Simulation summary

At the r²SCAN level, WMg6N8Se (space group Pm, #6) shows a reflectance at 58.4 nm by TDDFT of 6.36 %, a reflectance at 30.4 nm by TDDFT of 0.25 %, a depth of absorption at 58.4 nm by TDDFT of 14.6 nm and a depth of absorption at 30.4 nm by TDDFT of 45.9 nm. According to r²SCAN, W3MgO9 (space group P-3m1, #164) has a reflectance at 58.4 nm by TDDFT of 5.43 %, a reflectance at 30.4 nm by TDDFT of 0.28 %, a depth of absorption at 58.4 nm by TDDFT of 10.7 nm and a depth of absorption at 30.4 nm by TDDFT of 23.9 nm.